Computed values

Fe2P-type GePt2, non-spin-polarized by PBE → D_calc 16.16 g/cm^3, E_coh 5.28 eV atom⁻¹, total DOS at the Fermi energy 0.21 per eV per atom
AlVO4 in C2/m by r²SCAN → D_calc 3.70 g/cm^3, formation energy ΔE_cp relative to the most competing phases 11 meV atom⁻¹, E_coh 6.12 eV atom⁻¹
S12Sn2Ti5 in P2/m by PBEsol → magnetization M 0.00 μ_B/atom
CSc2Sn MAX phase by r²SCAN → magnetization M 0.00 μ_B/atom